{"formula": "orthorhombic LuPbKF₆", "sg": "Amm2", "xc": "DFT-PBE", "magnetic moment [μB per atom]": 0.00}